Task: estimate the r2SCAN result for Pd4BiAs in C2/c.
Answer: ρλ along the worst axis 24.6 ×10⁻¹⁶ Ω m²

Task: estimate the r2SCAN+U result for Cr2SnV3(PO4)6 in P1, no. 1.
Answer: ρλ along the worst axis 976 ×10⁻¹⁶ Ω m² and charge-current spin polarization Pj 100 %

Task: estimate the r2SCAN+U result for PaPu2F12 in C2/m, no. 12.
Answer: ρλ along the worst axis 576 ×10⁻¹⁶ Ω m² and charge-current spin polarization Pj 100 %

Task: estimate the r2SCAN result for Ca2Rh3PdGe4 in P-4m2, no. 115.
Answer: ρλ along the worst axis 25.3 ×10⁻¹⁶ Ω m²

Task: estimate the r2SCAN result for Ba2IrCuGa6 in R-3m.
Answer: ρλ along the worst axis 26.7 ×10⁻¹⁶ Ω m²

Task: estimate the r2SCAN result for Cr2TiSe4 in Cm, no. 8.
Answer: ρλ along the worst axis 161 ×10⁻¹⁶ Ω m² and charge-current spin polarization Pj 100 %

Q: What does r2SCAN give for ZrAg3 in Pmmn, no. 59?
A: The ρλ along the worst axis is 19.6 ×10⁻¹⁶ Ω m².

Q: What does r2SCAN give for Y6ZnSi2 in Immm?
A: The ρλ along the worst axis is 68.7 ×10⁻¹⁶ Ω m².

Task: estimate the r2SCAN+rVV10 result for Y2InAs in Cmcm, no. 63.
Answer: ρλ along the worst axis 76.8 ×10⁻¹⁶ Ω m²

Task: estimate the r2SCAN result for ErIrGa in Pnma, no. 62.
Answer: ρλ along the worst axis 40.7 ×10⁻¹⁶ Ω m²

Q: What does r2SCAN give for Rb6Au2S in Pnnm, no. 58?
A: The ρλ along the worst axis is 521 ×10⁻¹⁶ Ω m².

Task: estimate the r2SCAN result for ordered LaPtSb0.5P0.5 in P3m1, no. 156.
Answer: ρλ along the worst axis 91.3 ×10⁻¹⁶ Ω m²